Ge2STe [Pmc21, no. 26] / rVV10 / volume of the conventional unit cell (8 atoms) 211.1 Å³ / volume per atom 26.39 Å³